Computed values

Task: estimate the r²SCAN+U result for MnB2S4O16 (space group P21/c).
Answer: max. atomic-sphere spin moment ms 4.29 μ_B, splitting between spin-up and spin-down bands averaged over the top 1 eV of filled states 0.004 eV, splitting between spin-up and spin-down bands averaged over the bottom 1 eV of empty states 0.014 eV and stabilization energy of the best altermagnetic state over the best competing magnetic state 0.0 meV per magnetic atom

Q: What does r²SCAN+U give for Fe2Mo3O12 (space group Pbcn)?
A: The ω_max is 1003 1/cm, the maximum ωLO(Γ) is 1003 1/cm, the mean phonon frequency is 385 1/cm, the TD derived from the average phonon frequency is 738 K, the largest phonon band gap is 366 1/cm and the E_ZPE is 71.5 meV atom⁻¹.
When Fe2Mo3O12 (P21/c) is measured, the Debye temperature is 250 K (Mossbauer).

Q: What does r²SCAN+rVV10 give for C9H15GdO12 (space group Cc)?
A: The formation energy from the elements is -1.04 eV/atom.

Task: estimate the r²SCAN+rVV10 result for glassy GeSbSe (atomic ratio Ge:Sb:Se = 32:27:41) (remark: a learned potential made the glass; this method failed its lab check; its conductivities tend to be low).
Answer: Allen-Feldman thermal conductivity at 300 K 0.170 W/(m·K) and thermal diffusivity D at T = 300 K 0.121 mm²/s

Q: What does r²SCAN+rVV10 give for glassy La–Hf–Ta–O (22.4 at.% La, 12.5 at.% Hf, 1.8 at.% Ta and 63.2 at.% O) (remark: a learned potential made the glass)?
A: The amorphous limit of thermal conductivity (Cahill–Pohl) at 300 K is 0.79 W/(m·K), the Cahill-Pohl minimum thermal conductivity at high temperature is 0.86 W/(m·K), the longitudinal acoustic (LA) sound velocity vLA is 4.61 km s⁻¹ and the shear-wave velocity VS is 2.33 km s⁻¹.

Q: What does DFT-r2SCAN give for Na2Ti6O13 (space group C2/m) (at T = 300 K)?
A: The 100 × F_cubic/F_harmonic at classical thermal displacements is 15, the percentage contribution of four-phonon processes to the scattering of heat-carrying phonons is 18 and the coherences' conductivity κC as a percentage of total lattice thermal conductivity is 41.

Task: estimate the DFT-r2SCAN result for CuIn4GaO8 (space group F-43m).
Answer: largest on-site spin moment 0.253 μ_B

Task: estimate the DFT-r2SCAN result for Na2MoO4 (space group Fd-3m).
Answer: static relative permittivity 5.9
Experiment gives it a static permittivity of 4.1 (ceramic, microwave, 13.394 GHz).

Task: estimate the r²SCAN with HSE06 band edges result for a missing barium atom in BaZn2(AsO4)2 (space group P21/c) (under the most favorable growth conditions for the defect).
Answer: midgap formation energy 2.45 eV

Q: What does PET-MAD-S 1.6+D3(BJ) (machine-learned potential) give for AsSCl (space group P3m1)?
A: The lowest optical-branch frequency at the BZ center (negative for an imaginary mode) is 87.11 1/cm.

Q: What does DFT-PBEsol give for CsMg4PAs2 (space group P4/mmm)?
A: The cell length a is 4.414 Å, the unit-cell parameter c is 10.55 Å, the density is 3.320 g/cm3 and the mean nearest-neighbour distance is 2.777 Å.

Q: What does r²SCAN+rVV10 give for Sn2TeSe6 (space group C2/m)?
A: The modulus of rigidity is 17.7 GPa, the Young's modulus E is 44.6 GPa, the Poisson ratio is 0.26, the density is 5.74 g/cm3, the bulk modulus under hydrostatic loading is 24.8 GPa and the universal anisotropy factor AU is 3.2.